| formula | symmetry | system | functional | remark | E_form [eV] |
|---|---|---|---|---|---|
| Hf2LaNaO6 | No. 44 | neutral fluorine interstitial (F_i), 30-atom cell, from the pure elements | SevenNet-0 (machine-learned potential) | - | -1.0 |
| NiSr2NaCl3 | No. 123 | neutral chlorine monovacancy (V_Cl), Cl-rich | r2SCAN+rVV10 | - | 4.4 |
| RuCu3Zn4 | P4/mmm | neutral Ru-on-Zn antisite, 32-atom cell, from the pure elements | hybrid DFT (HSE06) | doubtful: it includes the strain energy of another functional's geometry | 1.1 |
| Cu2RhMg | No. 123 | neutral hydrogen interstitial (H_i), 32-atom cell, from the pure elements | hybrid DFT (HSE06) | doubtful: it includes the strain energy of another functional's geometry | -0.5 |
| Pd4Zr3Sb4 | No. 1 | neutral zirconium self-interstitial (Zr_i), 33-atom cell, from the pure elements | DFT (r2SCAN) | - | -1.3 |
| In2ZnMg6 | No. 189 | neutral magnesium monovacancy (V_Mg) (12-fold site), 27-atom cell, from the pure elements | hybrid DFT (HSE06) | doubtful: it includes the strain energy of another functional's geometry | 0.9 |
| PtTi3Si4 | No. 6 | neutral platinum monovacancy (V_Pt), 32-atom cell, from the pure elements | vdW-DF2 | doubtful: it includes the strain energy of another functional's geometry | 0.3 |
| Sr2Nb2O7 (strontium pyroniobate) | No. 36 | neutral niobium monovacancy (V_Nb), site 4a at 0 0.34 0.47, Nb-rich | DFT (r2SCAN) | - | 13.6 |
| PtCuCaO4 | No. 74 | neutral platinum monovacancy (V_Pt), 28-atom cell, from the pure elements | SOGGA11 | - | 2.6 |
| SnPd5 | No. 155 | neutral tin antisite on the palladium site (Sn_Pd) (next to 10 Pd and 2 Sn), 24-atom cell, Sn-rich | DFT (r2SCAN) | - | -1.2 |
| CuZrSc4 | No. 123 | neutral nitrogen interstitial (N_i), 24-atom cell, from the pure elements | hybrid DFT (HSE06) | doubtful: it includes the strain energy of another functional's geometry | -4.0 |
| ZrTe | - | neutral Zr vacancy in a sheet, 36-atom cell, Zr-rich | DFT (PBEsol) | doubtful | 1.2 |